First-principles data

At the r²SCAN level, Li2CaTiO4 in Pmn21 shows a unit-cell volume of 188.8 Å³ and a number of atoms in the cell of 16.